| Compound | Symmetry | Functional | Absorption of a small sphere in water (400 to 700 nm) [μm²/μm³] | Absorption of a small sphere in water (700 to 1350 nm) [μm²/μm³] |
|---|---|---|---|---|
| tetragonal Y2MnAlC | P4/mmm | r²SCAN | 16 | 5.7 |
| Ti2CrAg | P4/mmm | r²SCAN | 13 | 4.6 |
| hexagonal Sc6CoGa2 | P-62m | r²SCAN | 18 | 5.9 |
| Mg5Ag | P4/mmm | r²SCAN | 5.5 | 1.5 |
| orthorhombic CaLa2Sn5 | Cmcm | r²SCAN | 14 | 4.0 |
| tetragonal Zr4IrGa | I422 | r²SCAN | 16 | 4.2 |
| orthorhombic Sc6Ag5 | Immm | r²SCAN | 27 | 8.8 |
| Ba2Pd6PtGe | C2/m | r²SCAN | 16 | 5.2 |